Calculated properties

Be2GeF6 in C2; r2SCAN, of the electrons alone; birefringence Δn 0.048; optical refractive index 1.486
KLi6I7 in Cmc21; r2SCAN, of the electrons alone, at long wavelengths; birefringence Δn 0.015; optical refractive index 1.716
Ge3Br2Cl4 in P-1; r2SCAN, of the electrons alone, at long wavelengths; birefringence Δn 0.418; optical refractive index 2.089
CsRb2I6Br in Cm; r2SCAN, of the electrons alone, at long wavelengths; birefringence Δn 0.799; optical refractive index 2.020
Ba2AcN2Cl in Cm; r2SCAN, of the electrons alone, at long wavelengths; birefringence Δn 0.222; optical refractive index 2.383
cadmium phosphorus triselenide in R-3; r2SCAN, of the electrons alone, at long wavelengths; birefringence Δn 0.501; optical refractive index 2.660
Na2BiCuCl6 in R3; r2SCAN, of the electrons alone, at long wavelengths; birefringence Δn 0.118; optical refractive index 1.846
zircon-type terbium arsenate; PBEsol, of the electrons alone, at long wavelengths; birefringence Δn 0.129; optical refractive index 1.907
zirconium nitride bromide in Pmmn; r2SCAN, of the electrons alone; birefringence Δn 0.519; optical refractive index 2.275
monoclinic lithium zirconium chloride; r2SCAN, of the electrons alone, at long wavelengths; birefringence Δn 0.098; optical refractive index 1.774
barium azide in I4/mmm; HSE06, of the electrons alone, at long wavelengths; birefringence Δn 0.463; optical refractive index 1.612
SbSeI in C2/m; r2SCAN, of the electrons alone; birefringence Δn 0.969; optical refractive index 3.010